Simulation summary

Task: estimate the r2SCAN with HSE06 band edges result for a substitutional carbon impurity at the arsenic site in CdSiAsP in I212121, no. 24 (growth conditions most conducive to defect formation) (remark: further charges may be stable).
Answer: formation energy with the Fermi level at midgap 1.98 eV

Task: estimate the OFR2 result for Ga2MnBa2O6 in R-3m, no. 166.
Answer: magnetization M 0.3 μ_B/atom

Task: estimate the r2SCAN+rVV10 result for HgNaIF2 in P21/m, no. 11.
Answer: electron mass 12° off the a-axis 0.31 m₀, electron mass parallel to the b-axis 0.54 m₀ and electron effective mass at 12° from the normal to the ab plane 0.55 m₀

Task: estimate the r2SCAN shifted to the HSE06 gap result for Ba3SmRhO6 in R-3c.
Answer: RI at 589 nm (polarization ⊥ c) 2.13 and n (E ∥ c, λ = 589 nm) 2.25